* Mo7Ni (P2/m): EAM (force field) conventional cell volume 122.4 Å³, number of formula units Z 1, volume per atom 15.30 Å³
* Hf2SSeTe2 (P3m1): optB88-vdW cell volume (6 atoms) 163.2 Å³
* PtGaTaTe₅ (P2₁/m): r²SCAN+rVV10 unit cell volume 1761 Å³, number of atoms in the cell 64
* TaCo (Pmma): DFT (PBE) unit cell volume 57.08 Å³, number of formula units Z 2
* HfAuZn2 (F-43m): HSE12 unit cell volume 270.5 Å³, number of formula units Z 4
* RbBrF (I4/mmm): PET-MAD-S 1.6 (machine-learned potential) volume of the conventional unit cell (12 atoms) 320.5 Å³
* orthorhombic LaMnO₃: SevenNet-l3i5 (machine-learned potential) volume of the unit cell (Z = 4) 255.0 Å³
* Ba4Mo9S22 (P-1): r²SCAN+rVV10 unit cell volume (Z = 2) 1492 Å³
* BaNi₂P₄ (I4/mmm): DFT (PBEsol) conventional cell volume (Z = 2) 240.3 Å³
* AlBSb2 (P-4m2): hybrid DFT (HSE06) unit cell volume 185.7 Å³, number of atoms in the cell 8, volume per atom 23.21 Å³
* Zr3Rh2PdIn3 (P-62m): MS-PBEl cell volume (Z = 1) 171.0 Å³, volume per atom 19.00 Å³
* ordered Ba₀.₇₅Sr₀.₂₅Mg (P4/mmm): DFT (r2SCAN) unit cell volume 326.0 Å³, number of atoms in the cell 8, volume per atom 40.75 Å³
* In₆RhCl₃ (R3̄c): r²SCAN+rVV10 cell volume V (hexagonal axes) 1711 Å³, number of formula units Z 6
* CrFe₂NiB₄ (Pmma): DFT (r2SCAN) volume of the conventional unit cell (Z = 2) 129.1 Å³
* W₅Mo₄Cr (P4/mmm): DFT (r2SCAN) volume of the conventional unit cell (Z = 1) 153.6 Å³
* V₄InAlC₂ (P6̄m2): DFT (r2SCAN) unit cell volume (8 atoms) 100.3 Å³, volume per atom 12.54 Å³